Computed values

| Crystal | Space group | Functional | Remark | Result |
|---|---|---|---|---|
| ZrGa2Al | Fm-3m, #225 | PBEsol | - | volume of the unit cell 281.4 Å³; number of formula units Z 4 |
| Pb2SeTe | R-3m | r2SCAN+rVV10 | - | volume of the unit cell (hexagonal axes, 12 atoms) 377.4 Å³; volume per atom 31.45 Å³ |
| PdW23N48 | C222, #21 | r²SCAN | - | volume of the unit cell 2972 Å³; number of formula units Z 2; volume per atom 20.64 Å³ |
| SrNiGe3 | I4mm, #107 | HSE06 | - | volume of the unit cell 189.0 Å³; number of atoms in the cell 10 |
| La2Au4InSn3 | P-4m2, #115 | r²SCAN | - | volume of the unit cell 242.9 Å³; number of atoms in the cell 10; volume per atom 24.29 Å³ |
| YCuP2 | P4/nmm, #129 | PBE | - | volume of the unit cell (Z = 2) 135.7 Å³ |
| YbTlSSe | R3m, #160 | PET-OMat-S (machine-learned potential) | doubtful: it relaxed to a cell whose proportions differ from the given one's by over 8% | volume of the unit cell (hexagonal axes, 12 atoms) 326.5 Å³ |
| ordered Cd0.5Hg0.5S | P-4m2, #115 | PET-OMat-S (machine-learned potential) | - | volume of the unit cell 106.2 Å³; number of atoms in the cell 4 |